First-principles data

NH4V(HPO3)2 [#36] / r2SCAN+U+rVV10 / magnitude of CQ(V): 9.10 MHz / highest pure quadrupole resonance frequency of vanadium: 1.87 MHz
LaV4Fe8 [#139] / r2SCAN / magnitude of CQ(V): 4.24 MHz / highest pure quadrupole resonance frequency of vanadium: 0.898 MHz